Computed values

Formula, Symmetry, Functional, Result
Sr2Ga2Se5, "Ima2, #46", r2SCAN, cell volume V (36 atoms) 987.0 Å³
Hf3Se, Cmcm, r2SCAN+rVV10, unit cell volume (16 atoms) 316.3 Å³
Ni2Pd2Pt2Si3, Amm2, PBE, volume of the conventional unit cell (18 atoms) 247.8 Å³; volume per atom 13.77 Å³
Er7Ni2Te2, "Imm2, #44", PBE, volume of the conventional unit cell (Z = 2) 564.3 Å³; volume per atom 25.65 Å³